formula & symmetry & system & theory & remark & result \\
\hline
Ag$_{3}$In & Pmm2, no. 25 & - & DFT (r2SCAN) & - & average interband ε₂ between 800 and 2500 nm 25 \\
CsTbZnSe$_{3}$ & Cmcm, no. 63 & - & r2SCAN+rVV10 and r2SCAN & - & Frohlich constant for electrons 2.14; polaron binding energy E$_{pol}$ (electron) 47 meV; polaron mass for electrons 0.96 m0; hole polaron coupling constant (Froehlich alpha) 2.30; hole-polaron binding energy E$_{b}$ 50 meV; polaron mass for holes 1.1 m0 \\
La$_{4}$O$_{4}$Se$_{3}$ (010) [Amm2]/In$_{4}$Te$_{3}$ (010) [Pnnm] stack & - & - & r2SCAN+rVV10 & - & interface separation energy 0.78 J/m2; minimum distance across the interface d$_{min}$ 2.52 Å; interface dipole Δ -1.87 eV \\
Cr$_{2}$Pd$_{4}$Cu$_{3}$ & C2/m, no. 12 & - & DFT (r2SCAN) & - & DOS at the Fermi level 0.45 per eV per atom \\
CsLiLa$_{2}$Te$_{4}$ & Cmcm, no. 63 & - & r2SCAN+rVV10 & - & Cs 5p orbital occupancy per atom 6.0; occupied Cs 5p band center relative to the valence band maximum -7.77 eV; La 5d orbital occupancy per atom 1.8; La 4f orbital occupancy per atom 0.2; occupied La 4f band center relative to the valence band maximum -0.75 eV; Te 5s orbital occupancy per atom 1.7 \\
Rb6U2Mo4O21 & P-1 & - & DFT (r2SCAN) & - & conduction-band density-of-states effective mass 35 m0; effective density of states for electrons at T = 300 K 5.3e+21 cm⁻³; gap to the next-higher conduction band 0.00 eV; m$_{dh}$* 19 m0; N$_{v}$ at 300 K 2e+21 cm⁻³; E(VB) − E(VB−1) 0.01 eV \\
SrMg$_{2}$H$_{6}$ & P-31m, no. 162 & biaxial ε$_{∥}$ = -0.75%, (11-20) plane & hybrid DFT (HSE06) & without LO-TO splitting & top zone-centre optical mode 1354 cm-1 \\
MgHgTe2 & P3m1 & - & r2SCAN+rVV10 & - & NN Hg–Te separation 2.72 Å; NN Mg–Te separation 2.81 Å \\
Sr$_{7}$AuGa$_{16}$Te$_{16}$Se$_{16}$ & P2, no. 3 & (10-1) face & DFT (r2SCAN) & - & E$_{surf}$ 0.2 J/m2 \\
AlCr$_{3}$VSe$_{8}$ & R3m, no. 160 & - & r2SCAN + spin-orbit coupling & - & magnetocrystalline anisotropy K 0.26 MJ/m³; anisotropy energy E$_{ani}$ 0.11 meV per magnetic atom; magnetic anisotropy field H$_{K}$ 1.5 T; magnetic hardness parameter κ 1.36; theoretical (BH)_max 34 kJ/m³; net spin magnetization 0.42 T \\
La4Bi2O9 & P1 & La vacancy, site 1a at 0.05 0.68 0.36 & r2SCAN with HSE06 band edges & further charges may be stable & transition level ε(0/1-) measured from the VBM 1.45 eV; transition level ε(0/1-) measured down from the CBM 2.16 eV; transition level ε(1-/3-) measured from the VBM 1.45 eV; transition level ε(1-/3-) measured down from the CBM 2.16 eV \\
Ag$_{2}$Mg$_{7}$GeTe$_{10}$ & P2, no. 3 & - & r2SCAN+rVV10 & - & net spin moment 0.0 Bohr magnetons per atom \\
La$_{7}$Nb$_{3}$W$_{4}$O$_{30}$ & P-1, no. 2 & - & DFT (r2SCAN) & - & electron effective mass m* along a direction tilted 31° from the reciprocal axis a* 4.5 m0; conduction-band effective mass at 9° from [10−1] 9.3 m0; electron effective mass m* along a direction tilted 3° from the reciprocal axis b* 23 m0 \\
Sc$_{4}$NiBi$_{2}$ & I4/mcm, no. 140 & - & DFT (r2SCAN) & - & orbital-resolved DOS at E$_{F}$ for Sc 3d (eV⁻¹ per Sc atom) 0.25; orbital-resolved DOS at E$_{F}$ for Ni 3d (eV⁻¹ per Ni atom) 0.019; orbital-resolved DOS at E$_{F}$ for Bi 6s (eV⁻¹ per Bi atom) 0.001; orbital-resolved DOS at E$_{F}$ for Bi 6p (eV⁻¹ per Bi atom) 0.014 \\
C$_{11}$H$_{11}$F$_{3}$N$_{2}$O$_{4}$S & P-1, no. 2 & - & hybrid DFT (HSE06) & - & computed energy band gap 3.8 eV \\
YNiAs$_{2}$ & P4/nmm, no. 129 & - & DFT (r2SCAN) & - & Y 4d orbital occupancy per atom 2.2; Ni 3d orbital occupancy per atom 8.9; occupied Ni 3d band center relative to the Fermi level -2.04 eV; As 4s orbital occupancy per atom 1.6; occupied As 4s band center relative to the Fermi level -11.43 eV; As 4p orbital occupancy per atom 3.6 \\
Sc$_{4}$GaSiO & Cmcm, no. 63 & - & DFT (r2SCAN) & - & net spin moment 0.1 Bohr magnetons per atom \\
C$_{4}$H$_{8}$N$_{10}$O$_{4}$ & P2$_{1}$/c, no. 14 & - & r2SCAN+rVV10 shifted to the HSE06 gap & - & refractive index extrapolated to infinite wavelength 1.66; electronic part of the relative permittivity (ε$_{el}$) 2.74; index of refraction n for 589 nm light 1.68; birefringence Δn at long wavelengths 0.338; double refraction for 589 nm light 0.357; Abbe number V$_{d}$ 45 \\
RbTa$_{2}$Se$_{4}$ & C2/m, no. 12 & - & r2SCAN+rVV10 & - & Ta quadrupolar coupling magnitude 690 MHz; highest pure quadrupole resonance frequency of tantalum 142 MHz \\
Zr$_{5}$Bi & Cmmm, no. 65 & - & DFT (r2SCAN) & - & main component V$_{zz}$ of the EFG tensor at Bi 6.17 ×10²¹ V/m²; bismuth electric field gradient (EFG) asymmetry parameter 0.04; Bi quadrupolar coupling magnitude 63.0 MHz; highest pure quadrupole resonance frequency of bismuth 10.5 MHz \\
chalcopyrite BeSiAs$_{2}$ & I-42d, no. 122 & Al$_{Be}$ center & r2SCAN with HSE06 band edges & - & transition level ε(1+/0) measured from the VBM 1.62 eV; transition level ε(1+/0) measured down from the CBM 0.04 eV \\
V$_{3}$CrB$_{4}$ & Pmm2, no. 25 & - & DFT (r2SCAN) & - & DOS at the Fermi level 0.38 per eV per atom \\
U5Ge4 & P63/mcm & (10-10) surface & DFT (r2SCAN) & - & CH$_{4}$ adsorption energy ΔE$_{ads}$ in the molecular state from r2SCAN -0.18 eV \\
W$_{7}$Mo$_{5}$ & Cmmm, no. 65 & - & DFT (r2SCAN) & - & bulk modulus B 300 GPa \\